Computed values

Ge2SnS3Se3 (P3m1)
functional: rVV10
lowest zone-center optical phonon frequency (negative if imaginary): 20.68 cm⁻¹

Al2Co3Nb (P4/mmm), at p = 20 GPa
functional: SevenNet-0 (machine-learned potential)
lowest zone-center optical phonon frequency (negative if imaginary): 102.6 cm⁻¹

AgCu4Ti (F-43m)
functional: EAM (force field)
lowest zone-center optical phonon frequency (negative if imaginary): 56.98 cm⁻¹

calcium hexafluorozirconate (C2/m)
functional: r2SCAN
lowest zone-center optical phonon frequency (negative if imaginary): 17.00 cm⁻¹
average high-frequency dielectric constant: 1.898
directionally averaged long-wavelength refractive index: 1.378

AgLaSe3Sr (Cmcm)
functional: r2SCAN
lowest zone-center optical phonon frequency (negative if imaginary): 40.05 cm⁻¹

lanthanum oxybromide (P4/nmm), at p = 1 GPa
functional: r2SCAN
lowest zone-center optical phonon frequency (negative if imaginary): 94.78 cm⁻¹

CdCl4Nb (C2/m)
functional: rVV10
lowest zone-center optical phonon frequency (negative if imaginary): 28.94 cm⁻¹

PbTe2Zn (P-4m2), in the unit cell of HgZnTe2
functional: PBEsol
lowest zone-center optical phonon frequency (negative if imaginary): -47.76 cm⁻¹

BiHf2SbSc2 (I4mm)
functional: PET-OMat-S (machine-learned potential)
lowest zone-center optical phonon frequency (negative if imaginary): 68.78 cm⁻¹

Pb3Si5 (I-42m)
functional: SevenNet-0 (machine-learned potential)
lowest zone-center optical phonon frequency (negative if imaginary): 31.67 cm⁻¹

KLiTe (P-6m2)
functional: optPBE-vdW
lowest zone-center optical phonon frequency (negative if imaginary): 91.91 cm⁻¹

Ni2Si2Sr (I4/mmm)
functional: r2SCAN
lowest zone-center optical phonon frequency (negative if imaginary): 118.7 cm⁻¹

ordered Sc0.5Al0.5N (P4/mmm), +1.6% equibiaxial strain in (001), other strain components zero
functional: N12
lowest zone-center optical phonon frequency (negative if imaginary): 119.8 cm⁻¹

AuGaO2 (P63/mmc)
functional: MACE-MPA-0 (machine-learned potential)
lowest zone-center optical phonon frequency (negative if imaginary): 50.57 cm⁻¹

Bi4O2S2SeTe (Cm)
functional: rVV10
lowest zone-center optical phonon frequency (negative if imaginary): 34.17 cm⁻¹

AlB2Ga2P5 (Cm)
functional: PBEsol
lowest zone-center optical phonon frequency (negative if imaginary): 85.41 cm⁻¹

AsIn4PSb2 (I-4), +1% uniaxial strain parallel to [001]
functional: r2SCAN
lowest zone-center optical phonon frequency (negative if imaginary): 48.51 cm⁻¹

cesium hexachloroantimonate (R-3), +2.4% equibiaxial strain in (0001)
functional: r²SCAN+D3(BJ)-ATM
lowest zone-center optical phonon frequency (negative if imaginary): 38.23 cm⁻¹
average high-frequency dielectric constant: 2.881
directionally averaged long-wavelength refractive index: 1.697
refractive index difference ne − no: 0.033

YTi2N3 (I4/mmm)
functional: PET-MAD-S 1.6 (machine-learned potential)
lowest zone-center optical phonon frequency (negative if imaginary): 80.10 cm⁻¹

NiRh2Ru7 (P3m1)
functional: PBEsol
lowest zone-center optical phonon frequency (negative if imaginary): 47.18 cm⁻¹

Al5Ge3 (Cmmm)
functional: PBEsol
lowest zone-center optical phonon frequency (negative if imaginary): 25.17 cm⁻¹

BaP4Pt2 (Immm)
functional: PBEsol
lowest zone-center optical phonon frequency (negative if imaginary): 55.41 cm⁻¹
EPC constant λ: 0.271
electronic mean free path ℓ at 300 K: 13.74 nm

SnSi2 (P2/m)
functional: r2SCAN
lowest zone-center optical phonon frequency (negative if imaginary): 53.02 cm⁻¹
mean phonon thermal conductivity κph at a temperature of 300 K: 24.14 W m-1 K-1
average κL at 300 K (isotopically pure): 26.19 W m-1 K-1

cobalt disilicide (I4/mcm), at p = 6 GPa
functional: GFN1-xTB (tight binding)
lowest zone-center optical phonon frequency (negative if imaginary): 87.93 cm⁻¹

Cu2S4SiSr (I-42m)
functional: r2SCAN
lowest zone-center optical phonon frequency (negative if imaginary): 57.50 cm⁻¹
mean phonon thermal conductivity κph at a temperature of 300 K: 1.030 W m-1 K-1
κ_lat ⊥ c at 300 K: 1.153 W m-1 K-1
phonon thermal conductivity along the c-axis at 300 K: 0.782 W m-1 K-1
average κL at 300 K (isotopically pure): 1.031 W m-1 K-1

tungsten phosphide (I41md)
functional: PET-OMat-S (machine-learned potential)
lowest zone-center optical phonon frequency (negative if imaginary): 106.6 cm⁻¹

Gd2Si2O7 (C2/m), at 10 GPa
functional: HSE06
lowest zone-center optical phonon frequency (negative if imaginary): 70.01 cm⁻¹

AsCa2MgP (Cmc21), +0.8% equibiaxial strain in (010)
functional: r2SCAN
lowest zone-center optical phonon frequency (negative if imaginary): 98.45 cm⁻¹
average high-frequency dielectric constant: 7.412
directionally averaged long-wavelength refractive index: 2.723

atokite (Pd3Sn)
functional: SG4
lowest zone-center optical phonon frequency (negative if imaginary): 117.9 cm⁻¹

ordered CaSe0.25Te0.75 (R3m)
functional: PET-OMat-S (machine-learned potential)
lowest zone-center optical phonon frequency (negative if imaginary): 13.90 cm⁻¹

Be3S5SeZn3 (P3m1), -2% equibiaxial strain in (0001)
functional: r2SCAN
lowest zone-center optical phonon frequency (negative if imaginary): 47.40 cm⁻¹
average high-frequency dielectric constant: 5.385
directionally averaged long-wavelength refractive index: 2.321
refractive index difference ne − no: 0.060

MgTaZn2 (Fm-3m)
functional: HSE12
lowest zone-center optical phonon frequency (negative if imaginary): 149.1 cm⁻¹